First-principles data

| crystal | symmetry | method | volume [Å³ per atom] |
|---|---|---|---|
| ordered Ga0.75Al0.25Sb | No. 160 | PET-OMAD-S (machine-learned potential) | 28.7 |